Simulation summary

orthorhombic InS (space group Pnnm)
functional: r2SCAN+D4
unit cell volume (8 atoms): 192.2 Å³
volume per atom: 24.02 Å³

Ag₄Pt (space group R3̄m)
functional: r²SCAN
unit cell volume (hexagonal axes): 250.0 Å³
number of atoms in the cell: 15
volume per atom: 16.67 Å³

La₅SnSe₄ (space group I4/m)
functional: r2SCAN+rVV10
unit cell volume: 592.8 Å³
number of atoms in the cell: 20
volume per atom: 29.64 Å³

Na₃TeO₄Cl (space group P4̄3m)
functional: MACE-MPA-0 (machine-learned potential)
unit cell volume: 164.8 Å³
number of formula units Z: 1

marcasite-type RuP₂ (space group Pnnm)
functional: r²SCAN
unit cell volume (Z = 2): 87.48 Å³

Co₃PtNi₂ (space group P3m1)
functional: EAM (force field)
unit cell volume: 70.37 Å³
number of atoms in the cell: 6

CuMgGe₃N₅ (space group P222₁)
functional: r²SCAN
unit cell volume (20 atoms): 245.8 Å³
volume per atom: 12.29 Å³

Na₃InCr₂O₆ (space group C2/m)
functional: r2SCAN+U
unit cell volume: 262.8 Å³
number of atoms in the cell: 24

Mg₄Mn₄Si₃Ge (space group I4mm)
functional: SevenNet-0 (machine-learned potential)
remark: not the ground state
unit cell volume: 371.0 Å³
number of atoms in the cell: 24

Pd₃Te₂ (space group R32)
functional: revTPSS
unit cell volume (hexagonal axes): 311.2 Å³
number of formula units Z: 3
volume per atom: 20.75 Å³

AgAlCOCl₄ (space group P1̄)
functional: rVV10
unit cell volume (Z = 2): 382.3 Å³

InN (space group F-43m)
functional: SevenNet-0 (machine-learned potential)
unit cell volume: 129.5 Å³
number of atoms in the cell: 8
volume per atom: 16.18 Å³

YHf₂N (space group Cmmm)
functional: r²SCAN
unit cell volume (8 atoms): 154.2 Å³
volume per atom: 19.28 Å³

LiN3 (space group C2/m)
functional: GGA-PBEsol
unit cell volume: 85.04 Å³
number of formula units Z: 2
volume per atom: 10.63 Å³

IrRu3 (space group P63/mmc)
functional: AM05
unit cell volume (8 atoms): 106.6 Å³

MnPtAs (space group P4₂/mmc)
functional: r²SCAN
unit cell volume: 109.4 Å³
number of atoms in the cell: 6